DFT results

## Tl4RhRu3O14 [Pmna]
r²SCAN results
decomposition energy per O2 released: 2.00 eV per molecule
relative mass loss Δm/m_0 for the first O2 release step: 1.2 %

## K3NaRu2O8 [C2/c]
r²SCAN results
remark: the crystal is unstable
decomposition energy per O2 released: -0.30 eV per molecule

## cubic lanthanum cobaltite
r²SCAN results
remark: the crystal is unstable
decomposition energy per O2 released: 4.47 eV per molecule

## xanthiosite (Ni3(AsO4)2) [P21/c], species: O2
r2SCAN+U results
decomposition energy per O2 released: 3.73 eV per molecule
relative mass loss Δm/m_0 for the first O2 release step: 4.0 %